Formula	Symmetry	Functional	Result
Hf1 Se6 Sn2	P-31m, no. 162	SevenNet-l3i5+D3(BJ) (machine-learned potential)	conventional cell volume 231.1 Å³; number of formula units Z 1
La2 O6 Sc1 V1	P4/mmm, no. 123	PET-OMat-S (machine-learned potential)	conventional cell volume (10 atoms) 129.7 Å³
Ge1 O1 Pr1	R-3m, no. 166	r²SCAN+rVV10	conventional cell volume (hexagonal axes, 18 atoms) 352.3 Å³
Be1 Hg2 S3	Cmc2$_1$, no. 36	PBEsol	conventional cell volume 498.9 Å³; number of formula units Z 4
Ca1 H8 La3	Pm-3m, no. 221	r2SCAN	conventional cell volume 176.3 Å³; number of atoms in the cell 12
Ag1 In1 S2	Pmn2$_1$, no. 31	PBEsol	conventional cell volume 192.9 Å³; number of formula units Z 2
Li2 N2 Zr1	P-3m1, no. 164	r2SCAN	conventional cell volume (5 atoms) 50.65 Å³; volume per atom 10.13 Å³
K2 Tl3	I4/mmm, no. 139	r2SCAN	conventional cell volume 772.6 Å³; number of formula units Z 4; volume per atom 38.63 Å³
chalcopyrite AgAlSe$_2$	-	rMS-RPBEl	conventional cell volume 401.9 Å³; number of atoms in the cell 16
Al5 As3 Bi3 In1	P3m1, no. 156	PBEsol	conventional cell volume (Z = 1) 337.4 Å³
cubic perovskite CsCaF$_3$	Pm-3m, no. 221	PET-OMAD-S (machine-learned potential)	conventional cell volume 90.54 Å³; number of atoms in the cell 5; volume per atom 18.11 Å³
Ge2 Si1 Sn1	P3m1, no. 156	r2SCAN	conventional cell volume 299.1 Å³; number of formula units Z 3; volume per atom 24.92 Å³